Simulation summary

| crystal | space group | theory | remark | result |
|---|---|---|---|---|
| Ti2V3Cu | R-3m | TM | - | cell volume V (hexagonal axes, Z = 3) 258.0 Å³; volume per atom 14.33 Å³ |
| LiY2Si2 | P4/mbm | r²SCAN | - | cell volume V (10 atoms) 215.5 Å³ |
| HfWO4 | P4/mmm | AM05 | - | cell volume V 61.32 Å³; number of atoms in the cell 6 |
| BiInSe2Te | R3m | PET-OMAD-S+D3(BJ) (machine-learned potential) | - | cell volume V (hexagonal axes) 396.4 Å³; number of formula units Z 3 |
| Al5P4Sb | Imm2 | DFT-LDA | - | cell volume V 428.9 Å³; number of atoms in the cell 20 |
| Au2AgIn | P4/mmm | r²SCAN | - | cell volume V 75.28 Å³; number of formula units Z 1 |
| BaTaO3 | Pm-3m | optB88-vdW | - | cell volume V 69.69 Å³; number of atoms in the cell 5 |
| SrCaO2 | P4/mmm | r2SCAN+D3(BJ)-ATM | - | cell volume V (4 atoms) 61.77 Å³ |
| Sc3NbN4 | Pm-3m | PET-OMAD-S (machine-learned potential) | - | cell volume V (8 atoms) 86.13 Å³; volume per atom 10.77 Å³ |
| nickel(II) aluminate | I-42d | r²SCAN | - | cell volume V (Z = 16) 1036 Å³; volume per atom 9.250 Å³ |
| Fe2Co | I4/mmm | r²SCAN | - | cell volume V 68.94 Å³; number of formula units Z 2 |
| Ce2O2S | P-3m1 | MACE-MPA-0 (machine-learned potential) | - | cell volume V 91.36 Å³; number of formula units Z 1 |
| Zr2S3Se | P-6m2 | rev-vdW-DF2 | - | cell volume V 275.7 Å³; number of formula units Z 2 |
| BaSr2IrO5 | Immm | r²SCAN | - | cell volume V 273.6 Å³; number of atoms in the cell 18; volume per atom 15.20 Å³ |
| Ta4NiIr | I422 | r²SCAN | - | cell volume V 196.9 Å³; number of formula units Z 2 |
| Ti4Rh4AsP3 | P-43m | GGA-PBEsol | - | cell volume V 188.9 Å³; number of formula units Z 1 |
| Ti5Nb | Pmmm | PET-MAD-S 1.6 (machine-learned potential) | doubtful: it relaxed to a cell whose proportions differ from the given one's by over 8% | cell volume V (6 atoms) 105.5 Å³ |
| beta-MoSi2 | P6222 | HSE | - | cell volume V 118.6 Å³; number of atoms in the cell 9 |
| copper(I) chromite | C2/m | GGA-PBE | - | cell volume V (8 atoms) 88.16 Å³ |
| BaO2 | Pnma | GGA-PBEsol | - | cell volume V 193.1 Å³; number of formula units Z 4 |
| Si2P2S | Cc | HSEsol | - | cell volume V (Z = 4) 392.2 Å³ |
| CuAu-ordered GaAlN2 | P-4m2 | r²SCAN | - | cell volume V 43.64 Å³; number of formula units Z 1; volume per atom 10.91 Å³ |
| PaAl4 | Imma | r²SCAN | - | cell volume V (20 atoms) 377.6 Å³ |
| Nb4Al3C6 | P6_3/mmc | r²SCAN | - | cell volume V (Z = 2) 291.2 Å³ |